compound  space group  case  functional  result
orthorhombic Fe5B6  Cmmm  (131) surface plane, terminated by B over Fe2B2  r2SCAN meta-GGA  change in distance of the outermost B atoms from the slab midplane on relaxation 0.00 angstrom
Ti4Rh5Pt4  I4/m  -  r2SCAN meta-GGA  C16 -9.4 GPa
Sr2PtHfO6  C2/m  -  r2SCAN meta-GGA  ρ 8.27 g/cc
triclinic C16H15NO3S2  P-1  -  r2SCAN+rVV10  effective mass of electrons at an angle of 10° to [110] 2.8 m_e; effective mass of electrons at an angle of 19° to [101] 9.9 m_e; effective mass of electrons at an angle of 15° to [011] 31 m_e
orthorhombic Sc3ZnN  Cmcm  -  r2SCAN meta-GGA  N(E_F) 0.63 per eV per atom
tetragonal HfIrRh2  P4/mmm  point defect Co_Rh, 1 of 16 replaced  r2SCAN meta-GGA  density of states within about 0.4 eV of the Fermi energy 0.789 states/eV per atom; spin polarisation in the vicinity of the Fermi level -1.89 %
triclinic Ba2ZnB6O12  P-1  valence-band holes  r2SCAN + SOC  maximum power factor divided by relaxation time at 300 K 7.8 ×10¹⁰ W/(m K² s); maximum power factor divided by relaxation time at 600 K 8.4 ×10¹⁰ W/(m K² s); maximum power factor divided by relaxation time at 900 K 7.8 ×10¹⁰ W/(m K² s)
tetragonal MnPt2Zn  I4/mmm  -  r2SCAN meta-GGA  largest magnetic moment from the spin density integrated over an atomic sphere 4.01 μ_B
tetragonal Sr2Ni4AlGe3  P-4m2  -  r2SCAN meta-GGA  Re ε_r at 633 nm wavelength -7.1; absorptive part ε_2 of the complex permittivity for 633 nm light 13
hexagonal BaPtBi  P-6m2  -  r2SCAN meta-GGA  lattice constant a 4.736 angstrom; c-axis lattice parameter 4.838 angstrom
Cd8S7Se  P3m1  -  r2SCAN meta-GGA  lowest q = 0 optical phonon frequency ν_opt (minus sign if imaginary) 19.28 cm⁻¹; direction-averaged lattice contribution to the thermal conductivity at 300 K 6.920 W/m·K; κ_L (⊥ c, 300 K) 7.697 W/m·K; phonon thermal conductivity along the c-axis at 300 K 5.366 W/m·K; isotopically pure lattice thermal conductivity κ_pure at 300 K, averaged over x, y and z 7.162 W/m·K
Ti2NiP5  Pnma  -  r2SCAN meta-GGA  Ti 3d partial density of states at the Fermi level per eV per Ti atom 0.45; Ni 3d partial density of states at the Fermi level per eV per Ni atom 0.28; P 3p partial density of states at the Fermi level per eV per P atom 0.11